Formula; Functional; Shortest nearest-neighbor distance across the interface [angstrom]; Interface dipole barrier [eV]
Pm-3m TiRe(100) on R-3m LaCuO2(01-12); r2SCAN+rVV10; 1.92; 1.52